1. CsSr2BiO5 [Immm]: r²SCAN unit-cell volume (Z = 2) 317.7 Å³
2. AlB2-type ZrB2: LDA cell volume V (Z = 1) 29.67 Å³
3. CrFeB2 [Amm2]: SevenNet-l3i5 (machine-learned potential) volume of the conventional unit cell (8 atoms) 66.28 Å³
4. AgAlZr2O6 [P4/mmm]: MACE-MPA-0 (machine-learned potential) unit cell volume (10 atoms) 137.4 Å³
5. rhombohedral LiNO3 [R-3c, rhombohedral]: r²SCAN unit-cell volume (hexagonal axes) 283.2 Å³, number of formula units Z 6, volume per atom 9.440 Å³
6. orthorhombic Pb4SnS3Se2 [Imm2, orthorhombic]: GGA-PBEsol unit-cell volume 527.6 Å³, number of formula units Z 2
7. Cs2Mn2O5 [I213]: r2SCAN+U volume of the unit cell (Z = 4) 737.3 Å³
8. tetragonal MgTlSb [P4/nmm, tetragonal]: LDA unit cell volume (Z = 2) 160.4 Å³
9. tetragonal Ni2TlSe2 [I4/mmm, tetragonal]: GGA-PBEsol unit-cell volume (10 atoms) 190.1 Å³
10. triclinic Ag2HgSnTeSe3 [P1, triclinic]: r²SCAN cell volume 236.8 Å³, number of atoms in the cell 8
11. rhombohedral Sr2EuTaO6 [R-3, rhombohedral]: r²SCAN volume of the unit cell (hexagonal axes) 435.3 Å³, number of atoms in the cell 30
12. Sb2O2S [Pnnm]: MACE-MPA-0 (machine-learned potential) conventional cell volume (10 atoms) 176.8 Å³
13. rhombohedral NbB3 [R-3m, rhombohedral]: TM volume of the conventional unit cell (hexagonal axes) 213.1 Å³, number of formula units Z 6
14. trigonal Cs2Pb2Po(CO3)F2 [P3m1, trigonal]: r²SCAN volume of the unit cell (11 atoms) 270.2 Å³
15. monoclinic HfTa2Se4 [C2/m, monoclinic]: PET-OMat-S (machine-learned potential) unit cell volume (14 atoms) 288.9 Å³
16. trigonal GaSiO3 [P-31m, trigonal]: r2SCANh unit cell volume (Z = 2) 113.4 Å³, volume per atom 11.34 Å³
17. tetragonal Ta3Ni4 [I4/mmm, tetragonal]: EAM (force field) (remark: doubtful: it relaxed to a cell whose proportions differ from the given one's by over 8%) unit-cell volume (14 atoms) 189.6 Å³
18. tetragonal BiOI: PBE+D3 cell volume V (Z = 2) 149.8 Å³
19. monoclinic CdGa2O4 [Cc, monoclinic]: GGA-PBEsol volume of the unit cell (28 atoms) 371.6 Å³, volume per atom 13.27 Å³
20. tetragonal ScNbRuIn [P4mm, tetragonal]: GGA-PBEsol unit-cell volume 72.74 Å³, number of formula units Z 1, volume per atom 18.19 Å³
21. monoclinic CaBiO2Cl [P21/m, monoclinic]: SevenNet-l3i5+D3(BJ) (machine-learned potential) unit cell volume (10 atoms) 196.7 Å³
22. orthorhombic BaPtH4 [Immm, orthorhombic]: OFR2 volume of the conventional unit cell (12 atoms) 163.5 Å³
23. NbSbO4 [Pna21]: r2SCAN+rVV10 volume of the conventional unit cell 320.6 Å³, number of atoms in the cell 24
24. orthorhombic Co2C [Pnnm, orthorhombic]: r²SCAN volume of the conventional unit cell (Z = 2) 53.49 Å³
25. tetragonal Cd3Zn2Te5 [I-4m2, tetragonal]: r²SCAN volume of the conventional unit cell (20 atoms) 649.5 Å³
26. orthorhombic Ba5In4S7Te4 [Imm2, orthorhombic]: MACE-MPA-0+D3(BJ) (machine-learned potential) volume of the conventional unit cell (Z = 2) 1259 Å³
27. cubic SrCaGe [F-43m, cubic]: LDA cell volume (12 atoms) 383.3 Å³
28. W3GeSi5 [Imm2]: PET-MAD-S 1.6 (machine-learned potential) cell volume (18 atoms) 245.0 Å³
29. HfPt2S2Se4 [Cm]: optB88-vdW volume of the unit cell 401.1 Å³, number of formula units Z 2
30. Nb2Ni3Si [P63/mmc]: r²SCAN cell volume 155.2 Å³, number of atoms in the cell 12
31. trigonal ZrSi3C2Ge2 [P3m1, trigonal]: GFN1-xTB (tight binding) volume of the conventional unit cell (Z = 1) 139.9 Å³
32. orthorhombic Mn2Fe5Pd [Imm2, orthorhombic]: MACE-MPA-0 (machine-learned potential) (remark: not the ground state) volume of the conventional unit cell (16 atoms) 187.8 Å³